Computed values

r²SCAN+U gives rhombohedral Ra₄YMn₃O₁₂ in R3̄m a Ra 6d projected DOS at the Fermi level (states/eV per Ra atom) of 0.055, an Y 4d projected DOS at the Fermi level (states/eV per Y atom) of 0.050, a Mn 3d projected DOS at the Fermi level (states/eV per Mn atom) of 0.65 and an O 2p projected DOS at the Fermi level (states/eV per O atom) of 0.78.
DFT (r2SCAN) predicts that Sc3RuIn3Sn2 in P-62m has a Sc 3d projected DOS at the Fermi level (states/eV per Sc atom) of 0.46, a Ru 4d projected DOS at the Fermi level (states/eV per Ru atom) of 0.17, an In 5s projected DOS at the Fermi level (states/eV per In atom) of 0.015, an In 5p projected DOS at the Fermi level (states/eV per In atom) of 0.12, a Sn 5s projected DOS at the Fermi level (states/eV per Sn atom) of 0.006 and a Sn 5p projected DOS at the Fermi level (states/eV per Sn atom) of 0.058.
DFT (r2SCAN) predicts that orthorhombic Fe₃Zn₅ in Cmmm has a Fe 3d projected DOS at the Fermi level (states/eV per Fe atom) of 0.52 and a Zn 3d projected DOS at the Fermi level (states/eV per Zn atom) of 0.009.
DFT (r2SCAN) predicts that orthorhombic Ta₂Ru₃Pt₃ in Pmmm has a Ta 5d projected DOS at the Fermi level (states/eV per Ta atom) of 0.18, a Ru 4d projected DOS at the Fermi level (states/eV per Ru atom) of 0.61 and a Pt 5d projected DOS at the Fermi level (states/eV per Pt atom) of 0.25.
DFT (r2SCAN) predicts that cubic DyCu₄Au in F4̄3m has a Dy 5d projected DOS at the Fermi level (states/eV per Dy atom) of 0.96, a Cu 3d projected DOS at the Fermi level (states/eV per Cu atom) of 0.17 and an Au 5d projected DOS at the Fermi level (states/eV per Au atom) of 0.039.
DFT (r2SCAN) gives tetragonal CaAlSi in I4₁md a Ca 3d projected DOS at the Fermi level (states/eV per Ca atom) of 0.41, an Al 3p projected DOS at the Fermi level (states/eV per Al atom) of 0.28 and a Si 3p projected DOS at the Fermi level (states/eV per Si atom) of 0.20.
DFT (r2SCAN) predicts that AuAl7 in Fm-3m has an Au 5d projected DOS at the Fermi level (states/eV per Au atom) of 0.077 and an Al 3p projected DOS at the Fermi level (states/eV per Al atom) of 0.18.
DFT (r2SCAN) predicts that monoclinic MnAl₄ in Cm has a Mn 3d projected DOS at the Fermi level (states/eV per Mn atom) of 0.55 and an Al 3p projected DOS at the Fermi level (states/eV per Al atom) of 0.13.